DFT results

Calculations on the (100) surface of Ta3SeS8 [P21/m] with r²SCAN+rVV10 yield a γ_surf of 0.20 J m⁻².
With r²SCAN+U, we obtain for a (010)-oriented surface of BaCrF₅ [P2₁2₁2₁] (F termination above 2 F) a γ_surf of 0.79 J m⁻².
With r2SCAN, we obtain for a (202̄1)-oriented surface of DyPdZn [P6̄2m] a γ_surf of 1.25 J m⁻².
With PBEsol, we obtain for a (112̄0)-oriented surface of BeHSbSr [P3m1] (4.2 Å slab) a γ_surf of 0.82 J m⁻².
With LDA, we obtain for a (101̄1)-oriented surface of Au₂Sn₃ [R3̄c] (8.8 Å slab) (remark: doubtful: it includes the strain energy of another functional's geometry) a γ_surf of 0.64 J m⁻².
Calculations on a (100)-oriented surface of γ-lithium tetrathiophosphate (Li termination above S) with r2SCAN yield a γ_surf of 0.46 J m⁻².
With r2SCAN, we obtain for a (100)-oriented surface of HfNTa₂ [P4/nmm] (9.8 Å slab) a γ_surf of 2.64 J m⁻².
With r2SCAN, we obtain for a (105)-oriented surface of Al₂Ni [I4/mmm] (without spin polarization) a γ_surf of 1.77 J m⁻².
Calculations on a (101)-oriented surface of AgLaY₄ [P4/mmm] (10.4 Å slab) with HSE06 (remark: doubtful: it includes the strain energy of another functional's geometry) yield a γ_surf of 1.03 J m⁻².
With r2SCAN, we obtain for a (201)-oriented surface of GeSi₂Sn [Pna2₁] a γ_surf of 1.07 J m⁻².
With MACE-MPA-0 (machine-learned potential), we obtain for a (010)-oriented surface of BaMgSi [Pnma] (4.8 Å slab) a γ_surf of 0.48 J m⁻².
Calculations on a (010)-oriented surface of NiPt₂Y₃ [P2₁/m] (8.7 Å slab) with HSE06 (remark: doubtful: it includes the strain energy of another functional's geometry) yield a γ_surf of 1.34 J m⁻².
With r2SCAN, we obtain for a (102)-oriented surface of CuNiS₄Zn₂ [I4̄2m] a γ_surf of 0.60 J m⁻².
Calculations on a (010)-oriented surface of AsCd₄Sb₃ [P2₁] with r²SCAN+rVV10 yield a γ_surf of 0.57 J m⁻².
Calculations on a (221)-oriented surface of triiron silicide [Pm3̄n] with r2SCAN yield a γ_surf of 2.27 J m⁻².
With HSE06, we obtain for a (001)-oriented surface of MoO₆Ta₂ [P4₂/mnm] (17.0 Å slab) (remark: doubtful: the cell isn't fully relaxed) a γ_surf of 2.68 J m⁻².
With r²SCAN+rVV10, we obtain for a (114)-oriented surface of As₄HgIn₂Sn [I4̄2m] a γ_surf of 0.68 J m⁻².
Calculations on a (010)-oriented surface of AlHgO₆ScSi [C2] with r2SCAN (remark: may be polar) yield a γ_surf of 0.99 J m⁻².
With r2SCAN, we obtain for a (112̄1)-oriented surface of Fe₄NbW [P6₃mc] a γ_surf of 2.88 J m⁻².
With r2SCAN, we obtain for a (100)-oriented surface of melilite-type Ge₂OS₆Sr₂Zn (S termination above Sr) a γ_surf of 0.63 J m⁻².
With r2SCAN, we obtain for a (001)-oriented surface of BaIr₂O₆Sn [C2/m] (remark: may be polar) a γ_surf of 1.18 J m⁻².
Calculations on the (001) surface of Hf2TiPt3Zn3 [Cmcm] with r2SCAN yield a γ_surf of 1.68 J m⁻².
Calculations on the (001) surface of HfMoN [P4/nmm] with r2SCAN yield a γ_surf of 1.57 J m⁻².
Calculations on the (210) surface of Cd2Nb2O7 [Fd-3m] with r2SCAN (remark: perhaps lowered by a distortion) yield a γ_surf of 1.34 J m⁻².